Computed values

* Mn₅PdS₈ (F4̄3m): r2SCANh volume of the unit cell (Z = 4) 1043 Å³
* Zr₃SnO₈ (P1̄): r2SCAN volume of the unit cell (24 atoms) 284.4 Å³